{"compound": "LiAsF6", "space_group": "R-3", "method": "r2SCAN0", "conventional cell volume (hexagonal axes, Z = 3) [Å³]": 273.1, "volume per atom [Å³]": 11.38}
{"compound": "lanthanum fluorosulfide (LaSF)", "space_group": "P4/nmm", "method": "DFT (r2SCAN)", "unit-cell volume (6 atoms) [Å³]": 114.6}